First-principles data

strained cells' levels (r2SCAN, without spin-orbit coupling) run on CaRh2O4 [Pnma] finished: conduction-band deformation potential = 4.3 eV
r2SCAN run on Sc3IrZn [Cmcm] finished: spectral reflectance R(λ) at 450 nm = 35 %, spectral reflectance R(λ) at 550 nm = 42 %, spectral reflectance R(λ) at 633 nm = 54 %, spectral reflectance R(λ) at 650 nm = 55 %